First-principles data

[r2SCAN+rVV10] UAs2 in P4/nmm (remark: in its own antiferromagnetic order): magnetic moment = 0.00 μB per formula unit
[r2SCAN+rVV10] magnesium lead arsenide Mg2PbAs2 in P6_3/mmc: magnetic moment = 0.00 μB per formula unit
[r2SCAN+U] Cu3Co4O7 in P-3m1: magnetic moment = 0.00 μB per formula unit
[HSE] Rb2ZnGeTe4 in C2/c: magnetic moment = 0.00 μB per formula unit
[PBEsol+SOC] Mn-Ni compound MnNi5 in Cmmm: magnetic moment = 5.90 μB per formula unit
[r²SCAN] CsAgHg3O4 in P-421m: magnetic moment = 0.00 μB per formula unit
[r²SCAN] terbium manganese boride TbMn2B2 in I4/mmm (remark: not the ground state): magnetic moment = 10.08 μB per formula unit
[GGA-PBEsol] Ca-Zr-Mo-In compound CaZr2MoIn2 in P4/mmm: magnetic moment = 0.00 μB per formula unit
[r²SCAN] Li-Tb-Ga compound Li2TbGa in Fm-3m (remark: 4f moments left out): magnetic moment = 0.00 μB per formula unit
[MS2] 211 MAX phase Ti2AlC: magnetic moment = 0.00 μB per formula unit
[r²SCAN] barium antimonide Ba5Sb4 in Cmce: magnetic moment = 0.00 μB per formula unit
[GGA-PBEsol] barium tin oxide Ba11SnO12 in Cm: magnetic moment = 0.00 μB per formula unit
[GGA-PBE] M-type hexaferrite BaFe12O19: magnetic moment = 19.95 μB per formula unit
[r²SCAN] SrAsF5 in Pbcm: magnetic moment = 0.00 μB per formula unit
[r²SCAN] lithium aluminum sulfide Li5AlS4 in Pnma: magnetic moment = 0.00 μB per formula unit
[r2SCAN+rVV10] KOsO3F3 in R3: magnetic moment = 0.00 μB per formula unit
[r²SCAN] Cd2Ir2O7 pyrochlore (remark: the magnetic order is undecided): magnetic moment = 0.86 μB per formula unit
[r2SCAN+rVV10] Sr3GeO5 in P4/ncc: magnetic moment = 0.00 μB per formula unit
[HSE] MgCoC4N4Se4 in I-4 (remark: another spin order may be lower): magnetic moment = 3.00 μB per formula unit
[GGA-PBEsol] Ca-Mg-Pb compound CaMgPb2 in P4/mmm: magnetic moment = 0.00 μB per formula unit
[r²SCAN] Zr-Ni-Pd compound ZrNi4Pd in F-43m: magnetic moment = 1.24 μB per formula unit
[r2SCAN+rVV10] yttrium bismuth cobalt selenide YBiCo2Se5 in C2: magnetic moment = 0.00 μB per formula unit
[r²SCAN] hafnium titanium oxide Hf2TiO6 in P2_1/c: magnetic moment = 0.00 μB per formula unit
[r²SCAN] RbCuZrS3 in Pnma: magnetic moment = 0.00 μB per formula unit